r2SCAN+rVV10 gives cubic Ho2CdS4 in Fd-3m a cell volume V of 1385 Å³ and a number of atoms in the cell of 56.